crystal  space group  system  method  remark  result
BaSe3  P4/mbm  -  HLE16  doubtful  average high-frequency dielectric constant 10.51; long-wavelength index of refraction (isotropic average) 3.242
Ba3Sc2Ge4O14  C2  -  r2SCAN  -  maximum thickness-shear electromechanical coupling coefficient k² 4.5 %; highest transverse thin-film piezoelectric coefficient e31,f 0.68 C/m2; maximum harvesting FOM (e31,f)²/(ε_0ε_r) 4.5 GPa
CaAlSiN3  P21  -  r2SCAN  -  frequency of the lowest Γ-point optical mode (negative values denote imaginary frequencies) 183.2 cm^-1
TaVO4  I41md  (110) facet, terminated by 2 O over TaV, from the bulk band edges  HSE06  -  surface EA 4.54 eV
Zr6RuRh5  Cmmm  99Ru Mössbauer spectrum  r2SCAN  -  Ru Mössbauer isomer shift with respect to ruthenium metal 0.01 mm/s; Ru Mössbauer quadrupole coupling constant e²qQ -0.08 mm/s; principal component of the electric field gradient at the ruthenium site -1.10 ×10²¹ V/m²; EFG asymmetry parameter η at the Ru site 0.07
Sr2Ga3Si  Fmmm  Sr migration by the vacancy mechanism, path: the easiest  r2SCAN on a learned potential's paths  -  diffusion barrier 1.44 eV
Ag7AuGa2Sb  Cm  -  PBEsol  -  mean atomic volume 17.2 Å³ per atom
LaAu2Ga2  I4/mmm  -  r2SCAN  -  La 5d PDOS at EF (states/eV/La atom) 0.89; La 4f PDOS at EF (states/eV/La atom) 0.090; Au 5d PDOS at EF (states/eV/Au atom) 0.12; Ga 4s PDOS at EF (states/eV/Ga atom) 0.057; Ga 4p PDOS at EF (states/eV/Ga atom) 0.44
MnSnI4  P2/c  -  r2SCAN+U+rVV10  -  theoretical band gap Eg 2.47 eV
K2Al2O(PO4)2  P-1  -  r2SCAN  -  K 3p orbital occupancy per atom 6.0; occupied K 3p band centre relative to the VBM -11.17 eV; Al 3p orbital occupancy per atom 0.7; occupied Al 3p band centre relative to the VBM -4.08 eV; P 3p orbital occupancy per atom 1.1; occupied P 3p band centre relative to the VBM -5.07 eV
Ra2La2MnW2O12  R-3m  -  r2SCAN+U  -  energy offset ΔE to the next same-spin valence band 0.05 eV
Ni3Mn2Nb(PO4)6  P1  -  r2SCAN+U  -  opposite-spin valence band edge below the VBM 0.10 eV; energy separation between the spin-up and spin-down conduction band minima 2.66 eV
HfZr2P  Cmcm  -  r2SCAN  -  mean atomic volume 19.7 Å³ per atom
BaMg4Ge2Si  P4/mmm  -  r2SCAN  -  average QTAIM charge of Ba 1.21 e; average QTAIM charge of Mg 1.52 e; average QTAIM charge of Ge -2.10 e; average QTAIM charge of Si -3.08 e
Pbcn Rh2S3(010) covered by Fm-3m Cu(110)  -  -  r2SCAN+rVV10 with HSE06 band edges  this method failed a lab check: a barrier's change between two metals on one substrate  n-type barrier height 0.506 eV; p-type barrier height 0.639 eV
Li4GeO4  Cmcm  substitutional F on the O site, crystallographic site 8f, atomic coordinates (0, 0.2, 0.51)  r2SCAN with HSE06 band edges  -  number of unpaired electrons per defect of charge +1 0.00; number of unpaired electrons per defect of charge 0 1; number of unpaired electrons per defect of charge -1 0.00